Computed values

Formula, Symmetry, Method, Wavelength of the dip in R(λ) [nm], Reflectance at the dip [%]
Th(BH4)3, #226, r2SCAN, 560, 0.0
CaRh2Sn, #123, r2SCAN, 660, 54
TmCoC2, #38, r2SCAN, 530, 34
YNi2In5, #71, r2SCAN, 480, 56
LaPt4Sn, F-43m, r2SCAN, 670, 50
Ca2Ga3Sn, Cm, r2SCAN, 620, 50
SrLaPt2In4, Amm2, r2SCAN, 620, 51
SrLaAg2Ge2, P-3m1, r2SCAN, 660, 50
LaPt7Sb2P2, I4/mmm, r2SCAN, 500, 50
Rh2HfGa, #225, r2SCAN, 490, 35
LaYIr2Al, #44, r2SCAN, 510, 41
MgPtAs, #216, r2SCAN, 500, 28